Simulation summary

[r²SCAN] orthorhombic LaCrOS2 in Pnma, No. 62: mass-specific heat capacity at 300 K = 0.406 J g⁻¹ K⁻¹